Simulation summary

When rhombohedral Sr2AsI in R-3m is calculated with LDA (remark: doubtful: it includes the strain energy of another functional's geometry), the E_form is -1.60 eV/atom.

We ran LDA on tetragonal BaAg2GaGe in I4mm and found that its E_form is -0.40 eV/atom.

When Hf2SnC MAX phase in P63/mmc is calculated with HSEsol, the E_form is -0.90 eV/atom.

We ran r2SCAN on rhombohedral Cs2PbGa3F12 in R-3m and found that its E_form is -2.79 eV/atom.

When rhombohedral Ti2Al3Ru3 in R-3m is calculated with BEEF-vdW, the E_form is -0.41 eV/atom.

When monoclinic AgRhSe2 in C2/m is calculated with r2SCAN, the E_form is -0.35 eV/atom.

When Sr4SnPbO8 in C2/m is calculated with LDA (remark: doubtful: it includes the strain energy of another functional's geometry), the E_form is -2.60 eV/atom.

When D023 MnPd3 in I4/mmm is calculated with r2SCAN, the E_form is -0.36 eV/atom.

When rhombohedral KZnSH in R-3m is calculated with PET-MAD-S 1.6 (machine-learned potential), the E_form is -0.82 eV/atom.

We ran r2SCAN on monoclinic Sc4GaTeSe2 in P2/m and found that its E_form is -1.39 eV/atom.

When LiUZrS4 in Imma is calculated with r2SCAN, the E_form is -1.80 eV/atom.

When monoclinic Sr2Ca4SeTe5 in C2/m is calculated with PET-MAD-S 1.6+D3(BJ) (machine-learned potential), the E_form is -2.05 eV/atom.

When monoclinic Sc8Pd4AgHgIn2 in P2/m is calculated with PBEsol, the E_form is -0.64 eV/atom.

When trigonal TiVMn3Sn in P3m1 is calculated with PBEsol, the E_form is -0.16 eV/atom.

When monoclinic Ba3PdSn3 in C2/m is calculated with r2SCAN, the E_form is -0.77 eV/atom.

When tetragonal HfVH4 in P4/mmm is calculated with r2SCAN, the E_form is -0.41 eV/atom.